DFT (r2SCAN) run on UVSe3 in Pnma, orthorhombic finished: root-mean-square displacement of U along one axis at 0 K = 0.033 Å, root-mean-square displacement of V along one axis at 0 K = 0.046 Å, root-mean-square displacement of Se along one axis at 0 K = 0.042 Å
DFT (r2SCAN) run on Au4InGe in C2/m finished: density of states at the Fermi energy including spin-orbit interaction = 0.29 per eV per atom
r²SCAN+rVV10 run on Fr2CuAsI6 in Fm-3m, cubic finished: minimum Cu–I interatomic distance = 2.83 Å, minimum As–I interatomic distance = 2.90 Å, minimum Fr–I interatomic distance = 4.05 Å
DFT (r2SCAN) run on Sc6AgGa2 in P4_2/mnm, tetragonal finished: magnetic moment = 0.00 Bohr magnetons per atom
PBE0 run on W2MoVTe8 in P3m1, Sb substituting for Te (site 3 of 8), 1 in 24 (remark: doubtful: the moment doesn't fit the electron count, so bands are partly filled on this k-mesh) finished: calculated electronic gap between occupied and empty levels = 0.000 eV, net magnetic moment of the simulation cell (spin only) = 5 Bohr magnetons, max. atomic spin moment m_s = 1.926 Bohr magnetons
PET-OMAD-S (machine-learned potential) run on VMoSi2C4 in P3m1, trigonal, P = 4 GPa finished: frequency of the lowest Γ-point optical mode (negative values denote imaginary frequencies) = 97.97 cm-1
r²SCAN+rVV10 run on magnesium antimonide in P-3m1, trigonal, at T = 300 K finished: intragrain lattice thermal conductivity along a for a grain size of 100 nm = 1.3 W m⁻¹ K⁻¹, κ_L along b in a single 100 nm grain = 1.3 W m⁻¹ K⁻¹, c-axis κ_ph within one 100 nm crystallite = 1.2 W m⁻¹ K⁻¹
DFT (r2SCAN) run on ordered Mg0.75Zn0.25Ag in I4/mmm, tetragonal finished: spectral extent of optical hyperbolicity = 0.00 eV, absorptive part ε_2 of the interband dielectric function averaged from 800 to 2500 nm = 15
TM run on FrAgCu2Se2 in C2/m, monoclinic finished: enthalpy of formation = -0.31 eV atom⁻¹
DFT (r2SCAN) run on Sn-for-Ga or Sn-for-In substitution at the heterointerface of In0.5Ga0.5As on (001)-oriented InP, 1.43 x 10^14 cm^-2 finished: energy difference ΔE (In site in the bulk-like region of InP minus main interfacial site) = 0.18 eV, energy for In-site substitution in the seventh InP atomic plane with respect to the main interfacial site = 0.18 eV, E_rel (replacing In, InP atomic layer 3, ref. main interface site) = 0.13 eV, impurity energy on the In sublattice in the first atomic plane of InP, referenced to the principal interfacial site = 0.08 eV, solute energy relative to the main interface site (substituted for In, second atomic layer on the In0.5Ga0.5As side) = 0.00 eV, solute energy relative to the main interface site (substituted for Ga, second atomic layer on the In0.5Ga0.5As side) = 0.04 eV
DFT (r2SCAN) run on BiCdS2Br in C2/m finished: electron effective mass along the b axis = 0.20 m₀, effective electron mass at 3° to the c direction = 0.43 m₀, effective electron mass at 3° to the a* axis = 3.5 m₀
DFT (r2SCAN) run on ordered Ti2In0.5Al0.5C in P-6m2, hexagonal finished: bare intraband plasma frequency ħω_p = 3.72 eV, smallest principal value of unscreened ħω_p = 1.78 eV, lowest plasmon frequency = 15.91 eV, opaque-surface solar absorptance α_sol = 49 %, visible light transmission (VLT) through a 10 nm film = 24 %, spectral extent of optical hyperbolicity = 0.00 eV
DFT (r2SCAN) run on Ca2B2O5 in P21/c finished: rate of change of the band gap with pressure = 72.0 meV/GPa, calculated derivative of the band gap with respect to ln V = -6.15 eV, calculated change in the smallest direct energy gap per unit volumetric strain = -6.15 eV, bulk modulus = 85.5 GPa
DFT (r2SCAN) run on Y8SiSe3S3 in R-3m, rhombohedral finished: Fermi-level density of states = 0.38 per eV per atom
r²SCAN + SOC run on rock-salt lanthanum nitride in Fm-3m, cubic (remark: The undoped crystal's own electrons and holes change the coefficient by 10 μV/K or more up to 10¹⁹ per cm³ at 300 K, up to 10²⁰ at 600 K and up to 10²⁰ at 900 K, and the second set's often at heavier doping and lower temperature too. Those values, of which some even have their sign reversed, hang on the gap, and on giving electrons and holes the same relaxation time. r2SCAN usually makes a gap too narrow. HSE06 gives these bands a gap of 0.65 eV) finished: Seebeck coefficient α at 300 K without doping = -131 μV K⁻¹, Seebeck coefficient α at 600 K without doping = -78 μV K⁻¹, Seebeck coefficient α at 900 K without doping = -57 μV K⁻¹
r²SCAN+rVV10 run on C19H24N4O3 in P1, triclinic finished: average net Bader charge per C atom = 0.37 e, average net Bader charge per H atom = 0.08 e, average net Bader charge per O atom = -1.23 e, average net Bader charge per N atom = -1.30 e